Computed values

Q: What does DFT (PBEsol) give for BeBr4Li2 (#121)?
A: The unit cell volume (14 atoms) is 360.5 Å³ and the volume per atom is 25.75 Å³.

Q: What does r2SCAN meta-GGA give for Hf3GeO2(AsO4)4 (Cm)?
A: The volume of the unit cell is 691.6 Å³ and the number of formula units Z is 2.

Q: What does WC give for Cd2NbO7Ta (#8)?
A: The unit cell volume (22 atoms) is 338.2 Å³ and the volume per atom is 15.37 Å³.

Task: estimate the EAM (force field) result for MoTa7 (#123).
Answer: cell volume V (8 atoms) 141.1 Å³

Task: estimate the r2SCAN meta-GGA result for delta-TiH2 (Fm-3m).
Answer: unit cell volume (Z = 4) 85.44 Å³

Task: estimate the MS0 result for Cs2Ca2H2Cl3F (Fmmm).
Answer: volume of the conventional unit cell 1036 Å³ and number of formula units Z 4

Q: What does r2SCAN meta-GGA give for AgK2S4V (#70)?
A: The cell volume V (Z = 8) is 1684 Å³.

Task: estimate the r2SCAN meta-GGA result for IrLa4S2Se (#10).
Answer: unit cell volume (8 atoms) 216.2 Å³